Simulation summary

VMo2O6 [P4_2/mnm, No. 136]; DFT-r2SCAN; unit cell volume: 191.0 Å³; number of formula units Z: 2
CeAu4Si2 [Cmmm, No. 65]; SevenNet-l3i5 (machine-learned potential); unit cell volume (14 atoms): 265.8 Å³